DFT results

crystal & space group & functional & result \\
\hline
CdSiAs2 & Pna2_1, No. 33 & r2SCAN+rVV10 & mean effective mass m* of the heavier charge carrier 0.37 m_e \\
InS & Pnnm, No. 58 & r²SCAN & mean effective mass m* of the heavier charge carrier 0.62 m_e \\
Ga2BaSe4 & Cccm, No. 66 & r2SCAN+rVV10 & mean effective mass m* of the heavier charge carrier 1.00 m_e; ⟨m*⟩(heavier carrier)/⟨m*⟩(lighter carrier) 2.62 \\
ZnNaP & P4/nmm, No. 129 & r²SCAN & mean effective mass m* of the heavier charge carrier 0.45 m_e \\
cubic pyrochlore Nb2Ca2O7 & - & r²SCAN & mean effective mass m* of the heavier charge carrier 2.78 m_e \\
LuScB2O6 & P2_1/c, No. 14 & r²SCAN & mean effective mass m* of the heavier charge carrier 2.57 m_e; ⟨m*⟩(heavier carrier)/⟨m*⟩(lighter carrier) 1.34 \\
LaTeCl & P4/nmm, No. 129 & r2SCAN+rVV10 & mean effective mass m* of the heavier charge carrier 0.97 m_e \\
K2ZrTeO6 & Fm-3m & r²SCAN & mean effective mass m* of the heavier charge carrier 2.00 m_e; ⟨m*⟩(heavier carrier)/⟨m*⟩(lighter carrier) 4.74 \\